With PET-MAD-S 1.6+D3(BJ) (machine-learned potential), we obtain for Cd$_{5}$Hg$_{2}$STe$_{6}$ (space group No. 8) (biaxially strained by -2.4% in the (001) plane) a V/N of 32 Å^3/atom. Calculations on CaSc$_{4}$ (space group No. 139) with r2SCAN yield a Sc 3d contribution to N(E$_{F}$) in states per eV per Sc atom of 0.44 and a Ca 3d contribution to N(E$_{F}$) in states per eV per Ca atom of 0.24. With HSE06, we obtain for SnHf$_{2}$SiO$_{8}$ (space group No. 71) a V/N of 11 Å^3/atom. Calculations on Li$_{2}$SnTeO$_{6}$ (space group No. 34) with HSE06 yield an electronic contribution to the dielectric constant of 3.41, an optical refractive index of 1.85, a linear birefringence of 0.122, a R (below E$_{g}$) of 0.088 and an electronic contribution to the polarizability of 11.6 Å³ per formula unit.